According to r2SCAN+rVV10, Sn2SeS (P-1) (2 + 2 superlattice) has a m_h* (harmonic average over directions) of 0.156 m_0.
According to r2SCAN meta-GGA, C12H14N4O6Cd (P-1) (remark: doubtful) has a m_h* (harmonic average over directions) of 2.833 m_0.
According to vdW-DF-C09, C10H8Br2Cl2N2Pd (P-1) (P = 2 GPa) (remark: doubtful) has a m_h* (harmonic average over directions) of 3.079 m_0.
According to rev-vdW-DF2, SnO (Pca21) (+1.5% uniaxial strain along [100]) has a m_h* (harmonic average over directions) of 1.093 m_0, a median photon energy hν for optical transitions of 4.224 eV, a strain energy per atom of 0.356 meV per atom and a uniaxial stress σ (positive in tension) of 0.612 GPa.